First-principles data

Compound; Space group; System; measured; Theory; Result
Mg2Zr3Pd3; P63/mcm; -; -; r2SCAN meta-GGA; "ΔE_hull 2 meV atom⁻¹; crystal binding energy relative to isolated atoms 4.66 eV/atom; Fermi-level density of states 1.02 per eV per atom; bare Sommerfeld coefficient 19.12 mJ/(mol K²); mass density 7.07 g/cm^3"
Ag2Cr2SbS6; C2/m; -; -; r2SCAN meta-GGA; "constant-volume heat capacity at 50 K 67 J/(mol K); constant-volume heat capacity at 100 K 140 J/(mol K); constant-volume heat capacity at 200 K 220 J/(mol K); constant-volume heat capacity at 298 K 248 J/(mol K); constant-volume heat capacity at 600 K 267 J/(mol K); constant-volume heat capacity at 1000 K 272 J/(mol K)"
manganese tetraboride (MnB4); Immm; -; MnB4 (monoclinic): density 4.45 g/cm³ (theoretical density); r2SCAN meta-GGA; "ΔE_hull 12 meV atom⁻¹; crystal binding energy relative to isolated atoms 5.82 eV/atom; Fermi-level density of states 0.06 per eV per atom; bare Sommerfeld coefficient 0.70 mJ/(mol K²); mass density 4.48 g/cm^3"
TiCu2; P63/mmc; (10-10) surface plane, 4.2 Å film; -; PBEsol+DMFT; coefficient of the T-linear term in the electronic heat capacity 17.664 mJ/(mol K²)
MnFeAl4; P4/mmm; -; -; r2SCAN meta-GGA; "ΔE_hull 35 meV atom⁻¹; crystal binding energy relative to isolated atoms 3.93 eV/atom; Fermi-level density of states 0.21 per eV per atom; bare Sommerfeld coefficient 2.94 mJ/(mol K²); mass density 4.54 g/cm^3"
Lu3TlN; Pm-3m; -; -; r2SCAN meta-GGA; "ΔE_hull 0.0 meV atom⁻¹; crystal binding energy relative to isolated atoms 5.04 eV/atom; Fermi-level density of states 0.36 per eV per atom; bare Sommerfeld coefficient 4.25 mJ/(mol K²); mass density 12.24 g/cm^3; formation energy with SOC -1.087 eV/atom"
NASICON-type KZP (KZr2(PO4)3); -; -; -; r2SCAN meta-GGA; "S_vib(50 K) 32 J/(mol K); S_vib(100 K) 99 J/(mol K); S_vib(200 K) 230 J/(mol K); S_vib(298 K) 337 J/(mol K); S_vib(600 K) 581 J/(mol K); S_vib(1000 K) 790 J/(mol K)"
Bi4SnTe7; P-3m1; -; -; r2SCAN+rVV10; "constant-volume heat capacity at 50 K 191 J/(mol K); constant-volume heat capacity at 100 K 264 J/(mol K); constant-volume heat capacity at 200 K 289 J/(mol K); constant-volume heat capacity at 298 K 295 J/(mol K); constant-volume heat capacity at 600 K 299 J/(mol K); constant-volume heat capacity at 1000 K 299 J/(mol K)"
SrScRu2Ge2; P4mm; -; -; PBEsol+DMFT; coefficient of the T-linear term in the electronic heat capacity 8.586 mJ/(mol K²)
SrRhZnGe2; I-4m2; -; -; r2SCAN meta-GGA; "ΔE_hull 87 meV atom⁻¹; crystal binding energy relative to isolated atoms 3.84 eV/atom; Fermi-level density of states 0.51 per eV per atom; bare Sommerfeld coefficient 6.05 mJ/(mol K²); mass density 6.87 g/cm^3"
Ti2FeIrSb2; R3m; -; -; r2SCAN meta-GGA; "ΔE_hull 34 meV atom⁻¹; crystal binding energy relative to isolated atoms 5.00 eV/atom; Fermi-level density of states 0.39 per eV per atom; bare Sommerfeld coefficient 5.58 mJ/(mol K²); mass density 8.76 g/cm^3; formation energy with SOC -0.616 eV/atom"
W2NbS5Te; P3m1; -; -; PBEsol+DMFT; coefficient of the T-linear term in the electronic heat capacity 7.119 mJ/(mol K²)
Sc4Pt2Ga; R-3m; -; -; r2SCAN meta-GGA; "ΔE_hull 53 meV atom⁻¹; crystal binding energy relative to isolated atoms 5.32 eV/atom; Fermi-level density of states 0.62 per eV per atom; bare Sommerfeld coefficient 10.15 mJ/(mol K²); mass density 7.67 g/cm^3; formation energy with SOC -0.987 eV/atom"
Zn2VN3; Cmc21; -; -; r2SCAN, harmonic, at constant volume; molar heat capacity at constant volume at 298 K (harmonic, r²SCAN) 109.8 J/(mol K)
Mn3Cu4Ge2; P-62m; -; -; r2SCAN meta-GGA; "crystal binding energy relative to isolated atoms 3.73 eV/atom; Fermi-level density of states 0.24 per eV per atom; bare Sommerfeld coefficient 5.13 mJ/(mol K²); mass density 7.84 g/cm^3"
BaZnPtTe3; Cmc21; -; -; PET-MAD, harmonic, on a structure that the potential relaxed and DFT didn't; "first phononic band gap edge ratio from a machine-learned interatomic potential (upper/lower, 1 when there is no gap) 1; zero-point energy from a machine-learned potential 20.3 meV atom⁻¹; vibrational entropy at 298 K from a machine-learning potential 265.2 J/(mol K)"